Simulation summary

Formula	Space group	Theory	Result
CaLiP	Pnma	r2SCAN	unit cell volume (Z = 4) 228.1 Å³
FLiPbSe	P4/nmm	LDA	unit cell volume 146.3 Å³; number of formula units Z 2; volume per atom 18.29 Å³